cubic ZnW₇ (space group No. 229), (110) surface; r2SCAN meta-GGA; adsorption energy of whole H2 in r2SCAN: -0.73 eV
rhombohedral BaCo₂As₂O₈ (space group No. 148); r2SCAN+U; mean phonon frequency (Ba): 76 cm-1; mean phonon frequency (Co): 212 cm-1; mean phonon frequency (As): 329 cm-1; mean phonon frequency (O): 452 cm-1
tetragonal Ni₂MnMo (space group No. 139); r2SCAN meta-GGA; magnetic moment: 0.00 μB per atom
hexagonal Mg₆Se₅S (space group No. 189); MACE-MPA-0 (machine-learned potential); volume: 20.6 Å³ per atom
tetragonal Bi₄KF₁₃ (space group No. 82), Mg dopant on a Bi site; r2SCAN with HSE06 band edges (remark: further charges may be stable); unpaired electrons (charge 0): 1; unpaired electrons (charge -1): 0.00
orthorhombic FeFr₂Te₂ (space group No. 72); r2SCAN+rVV10; volume: 42.9 Å³ per atom
I4/mmm In(110) on C2/c CaAl4O7(11-1); r2SCAN+rVV10 with HSE06 band edges (remark: this method failed a lab check: a barrier's change between two metals on one substrate); electron barrier: 2.03 eV; hole barrier: 3.85 eV
cubic Al₇Pd₃ (space group No. 229); r2SCAN meta-GGA; unscreened plasma energy of free electrons: 4.63 eV; lowest plasmon: 16.68 eV; sunlight absorbed by an opaque piece: 38 %; daylight through a 10 nm film: 19 %; mean interband ε2 from 800 to 2500 nm: 36
monoclinic CoSr₂SbO₆ (space group No. 12), (001) surface, top layer half a layer of Co, then O; r2SCAN+U; surface energy: 1.29 J/m²
rhombohedral Th₄Pr₃N₇ (space group No. 146); r2SCAN meta-GGA; contrast of the reflectance between polarisations at 633 nm: 10 points; redness a* less yellowness b*: 52
rhombohedral As₂TeSe₂ (space group No. 160), electron transport; HSE06 with spin–orbit coupling; Seebeck coefficient at 300 K (doping 1e+18 per cm³): -323 μV/K; Seebeck coefficient at 300 K (doping 1e+19 per cm³): -167 μV/K; Seebeck coefficient at 300 K (doping 1e+20 per cm³): -90 μV/K; Seebeck coefficient at 300 K (doping 1e+21 per cm³): -52 μV/K
rhombohedral MnCdAg₂Br₆ (space group No. 146); r2SCAN+U+rVV10 shifted to the HSE06 gap; refractive index at 589 nm (across c): 2.15; refractive index at 589 nm (along c): 2.13
orthorhombic ZnGeN2 (space group Pna21), -2% uniaxial strain along [100]; r2SCAN meta-GGA; lowest optical phonon at the zone centre (negative if imaginary): 130.8 cm⁻¹; mean electronic relative permittivity: 5.492; long-wavelength refractive index (mean over directions): 2.343; vs observed: ZnGeN2 (Pna21): refractive index 2.46 (film, at 632.8 nm, along c, ellipsometry)
tetragonal AuPt₂Mn (space group No. 139); r2SCAN meta-GGA; resistivity times mean free path along worst axis: 16.0 ×10⁻¹⁶ Ω m²
cubic CaBa₂AsO₆ (space group No. 225); r2SCAN meta-GGA; elastic constant (C11): 220 GPa; elastic constant (C12): 72.4 GPa; elastic constant (C44): 57.1 GPa
TiNiP2 (space group Pnma); r2SCAN meta-GGA; quadrupole coupling size (Ni): 10.8 MHz; highest NQR line (Ni): 6.05 MHz
wurtzite GaN (space group P63mc), As on N's site next to In on Ga's site; HSE06 hybrid DFT; net spin moment (charge +1): 1 μB; net spin moment (charge 0): 0 μB
monoclinic AgTeO₂F (space group No. 11); r2SCAN+rVV10; mean Bader basin volume (Ag): 19.6 Å³; mean Bader basin volume (Te): 17.7 Å³; mean Bader basin volume (O): 13.1 Å³; mean Bader basin volume (F): 14.7 Å³
tetragonal CuNi₃Sc₂Si₄ (space group No. 115); r2SCAN meta-GGA; unscreened plasma energy of free electrons: 5.22 eV; least unscreened plasma energy over polarisations: 4.60 eV; lowest plasmon: 18.38 eV; sunlight absorbed by an opaque piece: 43 %; daylight through a 10 nm film: 31 %; width of hyperbolic range: 0.00 eV
monoclinic LiRbF₂ (space group No. 15), (010) surface, top layer 2 Li, then F, from the bulk band edges; r2SCAN meta-GGA; surface ionization energy: 7.14 eV
orthorhombic Sc₄CaSb₅ (space group No. 71); r2SCAN+rVV10 (remark: metallic, and in good metals electrons carry most of the heat); bulk over shear modulus: 2.02; longitudinal sound speed: 4.52 km/s; transverse sound speed: 2.47 km/s; mean sound speed: 2.75 km/s; Debye temperature: 276 K; minimum lattice thermal conductivity: 0.59 W/(m K)
monoclinic Mg₂AsPO₇ (space group No. 8); r2SCAN meta-GGA (remark: has imaginary modes); electronic permittivity: 2.80; refractive index: 1.67; birefringence: 0.044; reflectance below the gap: 0.064; electronic polarisability: 11.0 Å³ per formula unit; highest polar longitudinal frequency: 1162 cm-1
monoclinic PuBi₂Tl₃S₆ (space group No. 12); r2SCAN+rVV10; magnetic moment: 0.00 μB per atom
trigonal ZnS (space group No. 156); r2SCAN meta-GGA; energy above hull: 0.0 meV/atom; cohesive energy: 3.19 eV/atom; density: 4.13 g/cm³; vs observed: ZnS (phase not stated): cohesive energy 147 kcal/mol, density 4.079 g/cm³ (300 K)